At the r2SCAN+rVV10 with HSE06 band edges level, Ca2PI(10-14) on top of GaAs(110) shows a band offset VBM(Ca2PI) − VBM(GaAs) of -0.325 eV and a band offset CBM(Ca2PI) − CBM(GaAs) of 0.694 eV.